| crystal | symmetry | method | result |
|---|---|---|---|
| Sr2Pd3 | Cmce | r2SCAN meta-GGA | hull distance 0.0 meV/atom; cohesive energy per atom 3.82 eV atom⁻¹; Fermi-level density of states 0.22 per eV per atom; bare electronic specific heat coefficient γ 2.60 mJ/(mol K²); crystal density 7.01 g cm⁻³ |
| AgCo3IrAl3 | P4mm | PBEsol+DMFT | linear specific heat coefficient γ 126.48 mJ/(mol K²) |
| Ta3Rh | Pm-3n | r2SCAN meta-GGA | frequency of the lowest Γ-point optical mode (negative values denote imaginary frequencies) 89.34 cm-1; direction-averaged CLTE at room temperature 5.503 ppm/K; heat-capacity-weighted average of the mode Grüneisen parameters at room temperature 1.660; C_p at room temperature 97.84 J/(mol K); standard entropy at 298.15 K 144.80 J/(mol K) |
| Y3Pt5 | Cmmm | r2SCAN meta-GGA | hull distance 107 meV/atom; cohesive energy per atom 6.24 eV atom⁻¹; Fermi-level density of states 0.31 per eV per atom; bare electronic specific heat coefficient γ 5.76 mJ/(mol K²); crystal density 13.27 g cm⁻³; formation energy E_f calculated with spin–orbit coupling (SOC) -1.088 eV atom⁻¹ |